Computed values

monoclinic Sn3BrCl5 in C2/m by r²SCAN+rVV10 -> bromine electric field gradient (V_zz) -21.2 ×10²¹ V/m², η_Q(Br) 0.59, absolute value of the nuclear quadrupole coupling constant of bromine 158 MHz, highest NQR transition frequency for Br 83.8 MHz
tetragonal Y2Ge2Bi in P4/mbm by r²SCAN -> average volume per atom 24.3 Å^3/atom
ThSe(100) (Fm-3m)/AgInSe2(101) (I-42d) by r²SCAN+rVV10 (remark: this method failed a lab check: work of separation) -> work of interfacial separation 1.14 J m⁻²
cubic EuMgCdTl in F-43m by r²SCAN -> bare Drude plasma energy 4.41 eV, lowest plasmon energy ħω_pl 9.18 eV, −ε_1/ε_2 at 633 nm 0.96, absorptance averaged over the solar spectrum in the opaque limit 31 %, T_lum (film thickness 10 nm) 29 %, average interband ε₂ between 800 and 2500 nm 48
Rb2PdI6 in Fm-3m, (100) surface, ending in half a plane of Rb over I by r²SCAN+rVV10 -> mean in-plane tensile surface stress 0.1 N/m
monoclinic GdSc3O6 in P21/m by r²SCAN -> maximum local magnetic moment 6.87 μ_B, magnetisation μ_0M 0.00 T, E(lowest non-FM order) − E(FM) -2 meV per magnetic atom
tetragonal silver tetrathiophosphate in I-42m, -2% isotropic strain within the (001) plane by r²SCAN -> strain energy 2.791 meV/atom, mean biaxial stress (tension positive) -1.018 GPa
hexagonal Y3CuSiS7 in P63 by GW (G₀W₀@r²SCAN) -> quasiparticle renormalization factor Z at the VBM 0.75, quasiparticle residue at the bottom of the conduction band 0.80